Calculated properties

| crystal | symmetry | method | result |
|---|---|---|---|
| AgBSeS | I212121 | r2SCANh | volume of the unit cell (Z = 4) 279.7 Å³ |
| In3GaSbAs3 | Pm | SCAN | volume of the unit cell 226.7 Å³; number of formula units Z 1 |
| ZrNiSi2 | P4/mmm | WC | volume of the unit cell (4 atoms) 56.75 Å³ |
| Na2CuAsTe4 | I-42m | MACE-MPA-0 (machine-learned potential) | volume of the unit cell 547.5 Å³; number of formula units Z 2 |
| Ti4MoC5 | P63/mmc | r2SCAN meta-GGA | volume of the unit cell 202.2 Å³; number of atoms in the cell 20; volume per atom 10.11 Å³ |
| Sb4Se3 | R-3m | rVV10 | volume of the unit cell (hexagonal axes, 21 atoms) 622.8 Å³ |
| TiWCoPt | Pmmm | r2SCAN meta-GGA | volume of the unit cell (Z = 1) 56.14 Å³ |
| K4TiO4 | P-1 | MACE-MPA-0 (machine-learned potential) | volume of the unit cell (Z = 2) 352.9 Å³ |
| CaCo6Ge6 | Immm | r2SCAN meta-GGA | volume of the unit cell 350.5 Å³; number of atoms in the cell 26 |
| MgAu2AgAl2 | P-3m1 | SevenNet-l3i5 (machine-learned potential) | volume of the unit cell (6 atoms) 103.6 Å³ |
| ScGaN2 | P4/mmm | PW91 | volume of the unit cell 43.02 Å³; number of atoms in the cell 4 |
| LMP (LiMnPO4) | P-42c | revPBE | volume of the unit cell 187.0 Å³; number of formula units Z 2 |